First-principles data

crystal & symmetry & theory & result \\
\hline
molybdenum silicide (Mo2Si) & I4/mcm & DFT (r2SCAN) & superconducting gap Δ 0.78 meV; relative variation of the superconducting energy gap Δ 37 %; London length λL 53 nm; coherence length 71 nm; phonon-enhanced Sommerfeld coefficient 7.9 mJ/(K² mol of formula units); spin-summed density of states at the Fermi energy 0.67 per eV per atom \\
yttrium nickel silicide (YNi2Si2) & I4/mmm & DFT (r2SCAN) & superconducting gap Δ 0.039 meV; London length λL 46 nm; coherence length 1800 nm; phonon-enhanced Sommerfeld coefficient 11 mJ/(K² mol of formula units); spin-summed density of states at the Fermi energy 0.65 per eV per atom; ħω_p 5.1 eV \\
barium germanide (Ba3Ge5) & Cmcm & DFT (r2SCAN) & superconducting gap Δ 0.13 meV; London length λL 110 nm; coherence length 400 nm; phonon-enhanced Sommerfeld coefficient 12 mJ/(K² mol of formula units); spin-summed density of states at the Fermi energy 0.43 per eV per atom; ħω_p 2.2 eV \\
lanthanum zinc germanide (LaZn3Ge) & Cmcm & DFT (r2SCAN) & superconducting gap Δ 0.022 meV; London length λL 50 nm; coherence length 5100 nm; phonon-enhanced Sommerfeld coefficient 4.7 mJ/(K² mol of formula units); spin-summed density of states at the Fermi energy 0.29 per eV per atom; ħω_p 4.6 eV \\